DFT results

Task: estimate the r²SCAN+D3(BJ)-ATM result for Li6PO5I (F-43m).
Answer: unit-cell volume 583.4 Å³ and number of formula units Z 4

Q: What does DFT (PBEsol) give for Pd₂In (Fd-3m)?
A: The cell volume is 413.6 Å³, the number of formula units Z is 8 and the volume per atom is 17.23 Å³.

Q: What does MACE-MPA-0 (machine-learned potential) give for AgBi₃O₆ (P2/m)?
A: The unit cell volume is 159.8 Å³ and the number of atoms in the cell is 10.

Task: estimate the hybrid DFT (HSE06) result for Nb₅Fe (C2/m).
Answer: volume of the unit cell 205.4 Å³ and number of formula units Z 2

Q: What does MACE-MPA-0 (machine-learned potential) give for ZrSnGeSiO8 (I-4)?
A: The unit cell volume is 254.0 Å³ and the number of atoms in the cell is 24.

Q: What does r²SCAN+rVV10 give for TaCoSi (F-43m)?
A: The unit cell volume is 174.1 Å³ and the number of atoms in the cell is 12.

Q: What does r²SCAN+D3(BJ) give for BaSb5O8 (P4/m)?
A: The volume of the conventional unit cell is 232.7 Å³ and the number of formula units Z is 1.

Q: What does r²SCAN+U give for Cs₂MgMnF₆ (Fm-3m)?
A: The volume of the conventional unit cell is 617.2 Å³, the number of formula units Z is 4 and the volume per atom is 15.43 Å³.

Q: What does Stillinger-Weber (force field) give for CdZn2SeTe2 (Cm)?
A: The cell volume V is 336.7 Å³ and the number of formula units Z is 2.

Q: What does DFT (PBEsol) give for BaSnSeTe (Pmm2)?
A: The volume of the conventional unit cell is 144.1 Å³, the number of atoms in the cell is 4 and the volume per atom is 36.02 Å³.

Task: estimate the MACE-MPA-0 (machine-learned potential) result for VGa₂ (Fddd).
Answer: unit cell volume (48 atoms) 817.1 Å³ and volume per atom 17.02 Å³

Task: estimate the DFT (PBEsol) result for FrRbCu2Te2 (C2/m).
Answer: volume of the unit cell 378.9 Å³ and number of atoms in the cell 12

Task: estimate the PET-OMAD-S (machine-learned potential) result for Cs₂Tl₂Te₂S (P-1).
Answer: cell volume 284.1 Å³ and number of atoms in the cell 7

Task: estimate the RPBE result for B2 TiCo (Pm-3m) (remark: doubtful).
Answer: cell volume V (Z = 1) 26.85 Å³ and volume per atom 13.43 Å³

Q: What does DFT (PBE) give for Pb₂CSn (P6₃mc)?
A: The volume of the unit cell (8 atoms) is 211.9 Å³.

Q: What does PET-OMAD-S (machine-learned potential) give for Rb₂TaNbO₆ (P4/mmm)?
A: The unit cell volume is 130.4 Å³ and the number of formula units Z is 1.

Q: What does DFT (PBE) give for ErTb₂CoGe₂ (Pnma)?
A: The volume of the conventional unit cell (24 atoms) is 531.8 Å³.

Task: estimate the DFT (PBEsol) result for Li₂CaAg₂As₂ (R-3m).
Answer: volume of the conventional unit cell (hexagonal axes) 380.5 Å³ and number of formula units Z 3

Q: What does r²SCAN+U give for Bi2NiTcO6 (P21/c)?
A: The volume of the conventional unit cell is 245.4 Å³ and the number of formula units Z is 2.

Task: estimate the r²SCAN0 result for BeI2 (I41/acd).
Answer: cell volume 3399 Å³ and number of atoms in the cell 96

Task: estimate the PET-OMat-S (machine-learned potential) result for CsYMnCl₆ (P-31c).
Answer: cell volume V 628.1 Å³, number of formula units Z 2 and volume per atom 34.90 Å³

Q: What does hybrid DFT (HSE06) give for W2IrCuAl2 (F222)?
A: The unit-cell volume is 356.9 Å³ and the number of atoms in the cell is 24.

Task: estimate the DFT (r2SCAN) result for Au₄Cu₂Li₂Zn (C2/m).
Answer: unit cell volume (Z = 2) 266.7 Å³

Q: What does CHGNet 0.3.0 (machine-learned potential) give for PrCuAl₃ (I4mm)?
A: The conventional cell volume (Z = 2) is 193.6 Å³.